DFT results

rhombohedral Mn5Ni8Sn3 (space group R-3m, #166) | r2SCAN | bulk modulus B: 149 GPa
rhombohedral Ni7(TeO3)6Cl2 (space group R-3, #148) | r²SCAN+U | bulk modulus B: 55 GPa